| Compound | Space group | Case | Functional | Harmonic C<sub>v</sub>(298 K) from PBEsol [J/(mol K)] | measured |
|---|---|---|---|---|---|
| RhIrAl2 | Fm-3m | - | PBEsol, harmonic, at constant volume | 88.8 | - |
| Ac1 Au2 Si2 | I4/mmm, No. 139 | element: Au | PBEsol, harmonic, at constant volume | 117.5 | - |
| O6 Pa2 Sr1 | P-3m1, No. 164 | - | PBEsol, harmonic, at constant volume | 181.8 | - |
| Fe4 Na1 S4 | Cmmm, No. 65 | element: Fe | PBEsol, harmonic, at constant volume | 190.8 | - |
| Au2 La1 Si2 | I4/mmm, No. 139 | element: Au | PBEsol, harmonic, at constant volume | 116.5 | - |
| Ca1 N2 | I4/mmm, No. 139 | - | PBEsol, harmonic, at constant volume | 58.8 | - |
| In2S3 | I41md | element: In | PBEsol, harmonic, at constant volume | 114.0 | In2S3 (I41/amd): heat capacity 118 J/(mol K) (298.15 K) |
| Cu2 La1 Lu1 | Fm-3m, No. 225 | - | PBEsol, harmonic, at constant volume | 98.0 | - |
| KSr3BiO6 | R-3c | element: Sr | PBEsol, harmonic, at constant volume | 238 | - |
| H1 O2 Y1 | Pmn2<sub>1</sub>, No. 31 | - | PBEsol, harmonic, at constant volume | 69.6 | - |
| Au1 Na2 P1 | Cmcm, No. 63 | - | PBEsol, harmonic, at constant volume | 94.4 | - |
| C1 N1 Ti2 | R-3m, No. 166 | - | PBEsol, harmonic, at constant volume | 70.0 | - |
| Al1 Au1 Hf1 | P-62m, No. 189 | element: Au | PBEsol, harmonic, at constant volume | 70.5 | - |
| Bi1 H1 Mg1 Sr1 | R-3m, No. 166 | element: Sr | PBEsol, harmonic, at constant volume | 82.8 | - |
| RbAu3Se2 | P-3m1 | element: Rb | PBEsol, harmonic, at constant volume | 145.8 | - |
| Ru2 Si1 Zn1 | Fm-3m, No. 225 | element: Zn | PBEsol, harmonic, at constant volume | 91.2 | - |
| RbLu2ScO5 | P-6m2 | - | PBEsol, harmonic, at constant volume | 185.4 | - |
| Na1 Se4 Tl3 | I422, No. 97 | element: Na | PBEsol, harmonic, at constant volume | 195.2 | - |
| Bi1 Br6 Cs3 | P4<sub>2</sub>/m, No. 84 | - | PBEsol, harmonic, at constant volume | 246 | - |
| CaZrN2 | R-3m | - | PBEsol, harmonic, at constant volume | 79.2 | - |
| C2 Co2 Sm1 | I4/mmm, No. 139 | - | PBEsol, harmonic, at constant volume | 97.5 | - |
| Ba2 O6 Sb1 Sc1 | Fm-3m, No. 225 | element: Sb | PBEsol, harmonic, at constant volume | 204 | - |
| Cu2 Zn1 Zr1 | Fm-3m, No. 225 | element: Zn | PBEsol, harmonic, at constant volume | 95.2 | - |
| La1 Pt1 Si3 | I4mm, No. 107 | - | PBEsol, harmonic, at constant volume | 112.5 | - |
| La2O2(C4O4) | C2/m | - | PBEsol, harmonic, at constant volume | 196 | - |
| rhombohedral BiAlO3 | R3c | element: Bi | PBEsol, harmonic, at constant volume | 96.0 | - |
| Li1 Lu1 O2 | Pmmn, No. 59 | - | PBEsol, harmonic, at constant volume | 81.2 | - |
| filled skutterudite CaOs<sub>4</sub>Sb<sub>12</sub> | Im-3, No. 204 | element: Ca | PBEsol, harmonic, at constant volume | 410 | - |
| LiNdSe2 | R-3m | element: Li | PBEsol, harmonic, at constant volume | 96.0 | - |
| La1 Na1 S2 | P6<sub>3</sub>mc, No. 186 | - | PBEsol, harmonic, at constant volume | 94.4 | - |
| SrGaSnH | P3m1 | element: Sr | PBEsol, harmonic, at constant volume | 79.6 | - |
| Ge2 Ta1 Ti2 | P4/mbm, No. 127 | element: Ge | PBEsol, harmonic, at constant volume | 114.0 | - |